DFT results

orthorhombic Be3Se2S [Imm2] was studied in r2SCAN+rVV10, where its density equals 3.73 g/cm³, its energy above competing phases equals 9 meV/atom and its cohesive energy equals 4.39 eV/atom.
tetragonal KBa2Nb4O12 [I4/mmm] was studied in r2SCAN, where its density equals 5.58 g/cm³, its energy above competing phases equals 33 meV/atom, its cohesive energy equals 6.42 eV/atom and its states at Fermi level equals 0.16 per eV per atom.
Within r2SCAN+rVV10, monoclinic In3Ir5S12 [C2/c] (no spin) is found to have a density of 7.20 g/cm³ and a cohesive energy of 4.65 eV/atom.
Within r2SCAN, hexagonal Y4MnOSe6 [P63mc] is found to have a density of 5.71 g/cm³.
Within r2SCAN, trigonal Ni2GaGe2 [P-3m1] is found to have a density of 7.83 g/cm³, an energy above competing phases of 149 meV/atom, a cohesive energy of 4.11 eV/atom and a states at Fermi level of 0.57 per eV per atom.
Within r2SCAN, cubic Cu64Be [Fm-3m] (no spin) is found to have a density of 9.08 g/cm³, a cohesive energy of 3.86 eV/atom and a states at Fermi level of 0.269 per eV per atom.
Within r2SCAN, zinc-blende beryllium polonide [F-43m] is found to have a density of 7.16 g/cm³, an energy above competing phases of -115 meV/atom and a cohesive energy of 3.11 eV/atom. As measured, it has a density of 7.3 g/cm³ (sphalerite).
NbSeF2 [P4/nmm] was studied in r2SCAN+rVV10, where its density equals 4.42 g/cm³, its energy above competing phases equals 109 meV/atom and its cohesive energy equals 5.14 eV/atom.